Computed values

According to r2SCAN, HfIrPdIn [F-43m, cubic] has a bandgap calculated with spin–orbit coupling (SOC) of 0.00 eV.
At the r2SCAN level, Ba3In2Sn7 [R-3m, rhombohedral] shows a bandgap calculated with spin–orbit coupling (SOC) of 0.00 eV.
At the r2SCAN+rVV10 level, Rb4Y3HfS8 [R-3m, rhombohedral] shows a bandgap calculated with spin–orbit coupling (SOC) of 0.00 eV.
According to r2SCANh, In15RhMo8O48 [Cmm2, orthorhombic] has a bandgap calculated with spin–orbit coupling (SOC) of 1.45 eV and a mass per unit volume of 6.42 g/cm^3.